When Al2 Mo1 Zn1 [No. 119] is calculated with HISS, the unit cell volume (8 atoms) is 114.9 Å³.
We ran LAK on Cu2 Ir1 Mg6 [No. 164] and found that its unit cell volume is 155.3 Å³ and its number of atoms in the cell is 9.
We ran r2SCAN+rVV10 on Br3 La1 N1 Y1 [No. 12] and found that its unit cell volume is 659.8 Å³ and its number of formula units Z is 4.
We ran r2SCAN meta-GGA on KGdW2O8 [C2/c] and found that its volume of the unit cell is 644.2 Å³ and its number of formula units Z is 4.
When Au2 Hg1 S1 Se3 Sn1 [No. 8] is calculated with DFT (PBEsol), the conventional cell volume is 412.5 Å³, the number of formula units Z is 2 and the volume per atom is 25.78 Å³.
When Cd2 Pb3 [No. 139] is calculated with r2SCAN meta-GGA, the cell volume (10 atoms) is 275.1 Å³.
We ran DFT (PBE) on B2 AlNi and found that its unit cell volume (Z = 1) is 24.21 Å³ and its volume per atom is 12.10 Å³.
When orthorhombic perovskite CaZrO3 is calculated with HSE06+D3, the unit cell volume (Z = 4) is 250.4 Å³ and the volume per atom is 12.52 Å³.
We ran r2SCAN meta-GGA on Ir4 Ni5 [No. 139] and found that its cell volume is 220.6 Å³, its number of formula units Z is 2 and its volume per atom is 12.26 Å³.
We ran MACE-MPA-0 (machine-learned potential) on Co1 Fe3 Mn1 Ni1 [No. 99] and found that its cell volume is 67.95 Å³ and its number of atoms in the cell is 6.
When Ge1 Si4 Sn3 [No. 35] is calculated with revTPSS, the unit-cell volume (16 atoms) is 408.8 Å³ and the volume per atom is 25.55 Å³.
We ran MACE-MPA-0 (machine-learned potential) on Al2B4PN5 [C222] and found that its unit-cell volume is 203.9 Å³, its number of atoms in the cell is 24 and its volume per atom is 8.498 Å³.
When Ca2 Cs1 H6 Rb1 [No. 225] is calculated with PET-OMat-S+D3(BJ) (machine-learned potential), the volume of the unit cell is 739.2 Å³ and the number of atoms in the cell is 40.
We ran PBE+U on natalyite (NaVSi2O6) and found that its conventional cell volume is 443.6 Å³, its number of formula units Z is 4 and its volume per atom is 11.09 Å³.
When LiAg3In [P21/m] is calculated with r2SCAN meta-GGA, the cell volume V (10 atoms) is 175.9 Å³.
When Cd1 Hg1 S2 [No. 31] is calculated with PET-OMat-S (machine-learned potential), the cell volume (8 atoms) is 212.7 Å³.
We ran DFT (PBE) on thiospinel CuCr2S4 and found that its volume of the unit cell (Z = 8) is 954.2 Å³.
We ran r2SCAN meta-GGA on Mn1 Pt2 Zn1 [No. 123] and found that its unit-cell volume (4 atoms) is 58.08 Å³ and its volume per atom is 14.52 Å³.
We ran WC on zircon-type BNbO4 and found that its cell volume is 213.4 Å³ and its number of atoms in the cell is 24.
When O9 Sn1 Sr3 Ti2 [No. 123] is calculated with DFT (PBE), the unit-cell volume (15 atoms) is 191.6 Å³ and the volume per atom is 12.78 Å³.
When 2H-Au is calculated with RPBE, the conventional cell volume is 37.18 Å³, the number of atoms in the cell is 2 and the volume per atom is 18.59 Å³.
We ran MS-PBEl on SrNiSi [P4/nmm] and found that its cell volume is 143.0 Å³ and its number of atoms in the cell is 6.
We ran r2SCAN+rVV10 on Cs2 Ge2 Se5 [No. 121] and found that its unit cell volume is 1287 Å³ and its number of formula units Z is 4.
We ran DFT-LDA on MoO3-II [P21/m] and found that its cell volume is 94.78 Å³ and its number of formula units Z is 2.